First-principles data

We ran r2SCAN+rVV10 on monoclinic AgCl6PbRb2 in P21/c and found that its states at the Fermi level is 0.16 per eV per atom.
When monoclinic IrSe4Sn in C2/m is calculated with r2SCAN+rVV10, the states at the Fermi level is 0.63 per eV per atom.
When cubic Ir7Mg4P6 in Im-3m is calculated with r2SCAN, the states at the Fermi level is 0.24 per eV per atom.
When Ca3Au5Ga6 in Pmmn is calculated with r2SCAN, the states at the Fermi level is 0.35 per eV per atom.